At the r2SCAN+rVV10 level, C8H10MnN12 [P-1, No. 2] (remark: without LO-TO splitting) shows a maximum zone-center phonon frequency (no LO-TO splitting) of 3525 cm⁻¹.